First-principles data

At the r2SCAN+SOC level, holes in the valence band of VNbCaO6 (P-31c, No. 163) shows a S (600 K, doping 1e+18 cm⁻³) of 812 μV/K, a S (600 K, doping 1e+19 cm⁻³) of 614 μV/K, a S (600 K, doping 1e+20 cm⁻³) of 416 μV/K and a S (600 K, doping 1e+21 cm⁻³) of 219 μV/K.
At the r2SCAN+SOC level, electrons in Cu2CdSiSe4 (I-42m) (remark: The undoped crystal's own electrons and holes change the coefficient by 10 μV/K or more up to 10¹⁸ per cm³ at 900 K, and the second set's often at heavier doping and lower temperature too. Those values hang on the gap, and on giving electrons and holes the same relaxation time. r2SCAN usually makes a gap too narrow. HSE06 gives these bands a gap of 1.45 eV) shows a S (600 K, doping 1e+18 cm⁻³) of -312 μV/K, a S (600 K, doping 1e+19 cm⁻³) of -140 μV/K and a S (600 K, doping 1e+20 cm⁻³) of -52 μV/K.
According to r2SCAN meta-GGA, Sn7Sc3 (Cmmm, No. 65) has an E_f of -0.35 eV per atom.
According to r2SCAN meta-GGA, GaAuTi4N2 (P-6m2, No. 187) has a mean atomic volume of 13.1 Å³/atom.